{"compound": "orthorhombic Ni2ZrSc", "space_group": "Amm2, no. 38", "method": "r²SCAN", "calculated energy gap [eV]": 0.0}
{"compound": "solid solution of 10 mol% CdTe in ZnTe, P-doped at a level of 10^18.8 cm⁻³, after growth at 1000 °C with anion share 0.1", "method": "HSE (33% exact exchange) defect energies in mass action", "log10 of the hole concentration in cm⁻³": 18.79, "base-10 logarithm of the compensating charge per cubic centimeter": 17.26, "supersaturation of the dopant [eV]": -0.398}